Calculated properties

Ag-La-Zn-In compound AgLaZnIn2 (space group I-4m2, no. 119); PBEsol+D3(BJ); cell volume V (Z = 2) 222.4 Å³
Yb-Hf-Rh compound YbHfRh2 (space group P4/mmm, no. 123); r2SCAN; unit cell volume 73.12 Å³; number of atoms in the cell 4